C$_{12}$H$_{13}$NO$_{2}$ in P2$_{1}$, #4 by r²SCAN+rVV10 → conduction-band effective mass 2.20 m0
Cl1 Cs2 I5 Sn1 in I4mm, #107 by r²SCAN+rVV10 → EFG V$_{zz}$ (Cl) 17.2 ×10²¹ V/m², η$_{Q}$(Cl) 0.00, Cl NQCC (absolute value) 34.0 MHz, frequency of the uppermost Cl NQR line 17.0 MHz
Hf1 Mg1 S3 in R$\bar{3}$, #148 by r²SCAN+rVV10 → B$_{0}$ 82 GPa
Al3 In1 V12 in Pmmm, #47 by r²SCAN → D(E$_{F}$) 0.86 per eV per atom
MgRh$_{2}$O$_{4}$(100) [Fd$\bar{3}$m]/PtGeSe(010) [Pca2$_{1}$] stack by r²SCAN+rVV10 → work of separation W$_{sep}$ 1.50 J m-2, d$_{min}$ (film–substrate) 2.11 Å, interface dipole barrier -0.0434 eV
Pt1 Se5 Y6 in C2/m, #12 by r²SCAN → Y 4d projected DOS at the Fermi level (states/eV per Y atom) 0.39, Pt 5d projected DOS at the Fermi level (states/eV per Pt atom) 0.074, Se 4p projected DOS at the Fermi level (states/eV per Se atom) 0.046
Co4 Pt1 V1 in P6/mmm, #191 by r²SCAN + SOC → magnetic polarization J (spin only) 0.85 T
Hf1 Sb1 Ti1 in P4/nmm, #129, neutral Hf vacancy, vs. pure elements, 24 atoms/cell by BLYP (remark: doubtful: it includes the strain energy of another functional's geometry) → defect formation energy 0.68 eV
Ni3 W1 in Pm$\bar{3}$n, #223 by r²SCAN → DOS near E$_{F}$ (about ±0.2 eV) 0.234 states/eV per atom
F6 Mn1 Na1 Rb2 in I4/mmm, #139 by r²SCAN+U → absolute difference between majority- and minority-spin VBM energies 2.10 eV, energy of the other spin channel's band edge above the conduction band minimum 2.11 eV
Ga1 Ir2 in Cmc2$_{1}$, #36 by r²SCAN → reflectance (λ = 450 nm) 57 %, reflectance (λ = 550 nm) 61 %, reflectance (λ = 633 nm) 62 %, reflectance (λ = 650 nm) 61 %
Rb$_{2}$O(111) [Fm$\bar{3}$m]/InP(111)A [F$\bar{4}$3m] heterointerface, lattice match 3 by r²SCAN+rVV10 with HSE06 band edges → valence band offset ΔE$_{v}$ (positive if lower in InP) 0.122 eV, conduction band offset ΔE$_{c}$ (positive if lower in InP) 1.49 eV
Ta2Si3C4Ge in I-4m2, -4.5% biaxial strain in the (110) plane, other dimensions held by HSE → DOS near E$_{F}$ (about ±0.2 eV) 0.396 states/eV per atom, strain energy 74.22 meV per atom, half-trace of the in-plane stress tensor (compression negative) -21.24 GPa
Al1 F6 Hg1 Tl1 in Imma, #74 by r²SCAN → conduction-band effective mass 1.70 m0
(11$\bar{2}$0) Ca1 I1 N1 Sr1 surface in R$\bar{3}$m, #166, 7.7 Å slab by HSE → surface electron affinity (EA) 2.02 eV
Ga2 Se2 Te1 in I4$_{1}$md, #109, Te vacancy by r²SCAN+rVV10 with HSE06 band edges (remark: further charges may be stable) → ZPL (h⁺ capture at q = -1) 1.45 eV, Franck-Condon shift d$_{FC}$ for capture of a hole by a center of charge -1 0.45 eV, average phonon energy for hole capture in charge state -1 17 meV, lower bound on the Huang–Rhys factor S for hole capture in charge state -1 25.8, classical energy barrier for hole capture by multiphonon emission at charge -1 0.56 eV, peak photon energy emitted if hole capture by the -1 charge state is radiative 1.00 eV
Rb3K3Hg3Te2Se in Imm2, at 1 GPa by GGA-PBEsol (remark: without LO-TO splitting) → top zone-centre optical mode 125 cm-1
LaMg2GaSi in I4mm by r²SCAN → saturation magnetisation μ_0M_s 0.031 T, spin polarization ratio at the Fermi level 1 %
Ba1 La4 Mg5 in P4/mmm, #123 by r²SCAN → B$_{0}$ 29 GPa
Ir2 Na1 P2 in I4/mmm, #139 by r²SCAN → density of states at the Fermi energy including spin-orbit interaction 0.22 per eV per atom, binding energy per atom relative to free atoms (SOC included) 4.73 eV/atom
GdOCl in P4/nmm, S substituting for Cl, 1 in 8 by SOGGA (remark: doubtful: it includes the strain energy of another functional's geometry) → substitution energy 2.93 eV
O6 P1 Sb1 Zn2 in Cmcm, #63 by GGA-PBEsol → direction-averaged hole mass m$_{h}$ (harmonic mean) 1.383 m0
Hg1 Te1 in Pnma, #62 by r²SCAN+rVV10 → effective hole mass parallel to b 0.073 m0, effective hole mass along the crystallographic c axis 0.51 m0, effective mass of holes in the a direction 2.4 m0 [experiment: Hg1 Te1 (zinc blende, F-43m): hole mass = 0.42 m_e (single value); Hg1 Te1 (zincblende, F-43m): hole mass = 0.4 m_e]
MgMnO2 in P21/m by r²SCAN+U → elastic constant C$_{44}$ 94.8 GPa, elastic constant C$_{55}$ 87.8 GPa, elastic constant C$_{66}$ 87.0 GPa, elastic constant C$_{15}$ -2.2 GPa, elastic constant C$_{25}$ 13.2 GPa, elastic constant C$_{35}$ -21.5 GPa